DFT results

Within DFT-r2SCAN, MoPd2Au (P4/mmm) is found to have a field gradient's asymmetry (Mo) of 0.00 and a field gradient's asymmetry (Pd) of 0.00.

Within DFT-r2SCAN, ordered Sr3In0.5Al0.5 (I4/mmm) is found to have a field gradient's asymmetry (In) of 0.00 and a field gradient's asymmetry (Al) of 0.00.

Within DFT-r2SCAN, In2Pt2Ba (P4/nmm) is found to have a field gradient's asymmetry (Ba) of 0.00.

Within DFT-r2SCAN, La3Pt13B2 (P6/mmm) is found to have a field gradient's asymmetry (B) of 0.00.

In2Pt9Ta (P4/mmm) was studied in DFT-r2SCAN, where its field gradient's asymmetry (Ta) equals 0.00, its field gradient Vzz (In) equals 1.47 ×10²¹ V/m² and its field gradient's asymmetry (In) equals 0.00.

cubic double perovskite WMnSr2O6 was studied in r2SCAN+U, where its field gradient's asymmetry (W) equals 0.00, its field gradient Vzz (O) equals 1.13 ×10²¹ V/m², its field gradient's asymmetry (O) equals 0.00, its quadrupole coupling size (O) equals 0.702 MHz and its highest NQR line (O) equals 0.211 MHz.

Within r2SCAN+rVV10, EuAu3(CN)6·3H2O (P63/mcm) is found to have a field gradient's asymmetry (C) of 0.06, a field gradient Vzz (O) of -15.0 ×10²¹ V/m², a field gradient's asymmetry (O) of 0.70, a quadrupole coupling size (O) of 9.28 MHz and a highest NQR line (O) of 2.58 MHz.

Within DFT-r2SCAN, ordered Ba0.5Ca1.5Ga (Cmmm) is found to have a field gradient's asymmetry (Ba) of 0.77.

PtPd2Mg3Y3 (P-62m) was studied in DFT-r2SCAN, where its field gradient's asymmetry (Y) equals 0.47, its field gradient Vzz (Mg) equals 0.86 ×10²¹ V/m², its field gradient's asymmetry (Mg) equals 0.07, its quadrupole coupling size (Mg) equals 4.14 MHz and its highest NQR line (Mg) equals 1.24 MHz.

Pt6Ni2LaCaB2 (Cmmm) was studied in DFT-r2SCAN, where its field gradient's asymmetry (B) equals 0.91.

LaLi2CsI6 (R-3) was studied in r2SCAN+rVV10, where its field gradient's asymmetry (La) equals 0.00, its quadrupole coupling size (La) equals 9.13 MHz, its highest NQR line (La) equals 1.96 MHz, its field gradient Vzz (I) equals 4.78 ×10²¹ V/m², its field gradient's asymmetry (I) equals 0.20 and its quadrupole coupling size (I) equals 79.5 MHz.

CrPt2Cu (I4/mmm) was studied in DFT-r2SCAN, where its field gradient's asymmetry (Cr) equals 0.99, its quadrupole coupling size (Cr) equals 4.03 MHz, its highest NQR line (Cr) equals 2.32 MHz, its field gradient Vzz (Cu) equals -2.12 ×10²¹ V/m² and its field gradient's asymmetry (Cu) equals 0.08.